Simulation summary

According to DFT-r2SCAN, Ti2W5 in R-3m has a Re(ε) at 633 nm of -1.2 and an imaginary dielectric function ε_2(633 nm) of 25. According to DFT-r2SCAN, MoPd2Au in P4/mmm, no. 123 has a Re(ε) at 633 nm of -1.4 and an imaginary dielectric function ε_2(633 nm) of 22. According to r2SCAN+rVV10, CoTe2 in P63mc has a Re(ε) at 633 nm of 2.1 and an imaginary dielectric function ε_2(633 nm) of 16. According to DFT-r2SCAN, Sc6Ge2Se3S in C2/m, no. 12 has a Re(ε) at 633 nm of 4.7 and an imaginary dielectric function ε_2(633 nm) of 12. According to DFT-r2SCAN, ordered Cu3Ga0.5Al0.5 in Pmm2, no. 25 has a Re(ε) at 633 nm of -14 and an imaginary dielectric function ε_2(633 nm) of 5.0. According to r2SCAN+rVV10, La6Co2Pt in P-31m, no. 162 has a Re(ε) at 633 nm of -3.4 and an imaginary dielectric function ε_2(633 nm) of 15. At the DFT-r2SCAN level, Sc2Rh5SnGe2 in P4/mbm, no. 127 shows a Re(ε) at 633 nm of 6.7 and an imaginary dielectric function ε_2(633 nm) of 18. According to DFT-r2SCAN, LaNb2N3 in Immm, no. 71 has a Re(ε) at 633 nm of 2.4 and an imaginary dielectric function ε_2(633 nm) of 17.